According to SevenNet-0 (machine-learned potential), Ba4MgCdSn2 (space group R-3m) has a unit cell volume (hexagonal axes, 24 atoms) of 937.0 Å³.

At the LDA level, rhombohedral ordered Hg$_{0.5}$Zn$_{0.5}$Se (space group R3m) shows a unit cell volume (hexagonal axes) of 298.1 Å³, a number of atoms in the cell of 12 and a volume per atom of 24.84 Å³.

At the rVV10 level, Ti4Se5S3 (space group Pm) shows a unit cell volume of 261.6 Å³ and a number of formula units Z of 1.

According to r2SCAN+rVV10, Y2C electride (space group R-3m) has a unit cell volume (hexagonal axes, 9 atoms) of 206.5 Å³.

According to r2SCAN+D4, tetragonal ordered HgI$_{0.5}$Cl$_{0.5}$ (space group I4mm) has a unit cell volume (8 atoms) of 258.6 Å³.

According to PET-MAD-S 1.6 (machine-learned potential), tetragonal RhCuAl$_2$ (space group P4mm) has a unit cell volume (4 atoms) of 54.38 Å³.

At the PBEsol level, α-tellurium(IV) oxide shows a unit cell volume (Z = 4) of 174.7 Å³.

At the HISS level, AlB2-type ZrB2 (space group P6/mmm) shows a unit cell volume (3 atoms) of 30.26 Å³ and a volume per atom of 10.09 Å³.

At the PBEsol level, monoclinic In$_2$SSe$_2$ (space group Cm) shows a unit cell volume of 274.9 Å³ and a number of atoms in the cell of 10.

At the r2SCAN+rVV10 level, orthorhombic Tm$_2$InTe (space group Cmcm) shows a unit cell volume (Z = 4) of 432.2 Å³.

According to PBEsol, half-Heusler YNiBi (space group F-43m) has a unit cell volume (12 atoms) of 261.0 Å³.

At the BLYP level, cubic LiScNiSi (space group F-43m) shows a unit cell volume of 219.8 Å³ and a number of atoms in the cell of 16.

At the PBE level, hexagonal zinc germanium dinitride (space group P-6m2) shows a unit cell volume of 46.03 Å³ and a number of atoms in the cell of 4.

According to r2SCAN+D3(BJ), 1T-TiS2 (space group P-3m1) has a unit cell volume of 57.15 Å³ and a number of formula units Z of 1.

According to r2SCAN, Y16FeSe15S16 (space group P1) has a unit cell volume of 1153 Å³, a number of atoms in the cell of 48 and a volume per atom of 24.03 Å³.

According to r2SCAN, orthorhombic Ca$_3$Au$_5$Ga$_6$ (space group Pmmn) has a unit cell volume (Z = 2) of 546.0 Å³.